First-principles data

| Formula | Space group | Theory | Remark | Result |
|---|---|---|---|---|
| As3N5 | Imm2 | r2SCAN+rVV10 | - | unit cell volume 178.6 Å³; number of formula units Z 2; volume per atom 11.16 Å³ |
| La-Ni-Pt-Al compound LaNi3PtAl6 | Amm2 | GGA-PBEsol | - | unit cell volume 337.7 Å³; number of formula units Z 2; volume per atom 15.35 Å³ |
| Nb-W compound NbW | Cmmm | MACE-MPA-0 (machine-learned potential) | - | unit cell volume (4 atoms) 68.03 Å³; volume per atom 17.01 Å³ |
| Cr2RhPt | Cmmm | r²SCAN | not the ground state; doubtful | unit cell volume 103.6 Å³; number of formula units Z 2 |
| LaDyIn2O6 | Pmn21 | r2SCAN+rVV10 | - | unit cell volume 267.4 Å³; number of atoms in the cell 20 |
| Pb2HfSnO6 | I4/m | GGA-PBE | - | unit cell volume (20 atoms) 283.7 Å³ |
| Y2SbO5 | P1 | r2SCAN+rVV10 | - | unit cell volume 436.2 Å³; number of formula units Z 4 |
| Cd-Au compound CdAu5 | F-43m | GGA-PBEsol | - | unit cell volume 447.8 Å³; number of formula units Z 4 |
| Cs-Sr-Pb-Sn compound Cs2SrPbSn3 | Pmn21 | r²SCAN | - | unit cell volume (14 atoms) 605.1 Å³ |
| Os-Ir-Al compound OsIr3Al5 | Cmmm | r²SCAN | - | unit cell volume 486.7 Å³; number of formula units Z 4 |
| Ba2Sr4Se3Te3 | C2/m | r2SCAN+rVV10 | - | unit cell volume 854.2 Å³; number of formula units Z 2; volume per atom 35.59 Å³ |
| indium monosulfide | P-6m2 | PET-OMat-S+D3(BJ) (machine-learned potential) | - | unit cell volume 209.3 Å³; number of atoms in the cell 8; volume per atom 26.16 Å³ |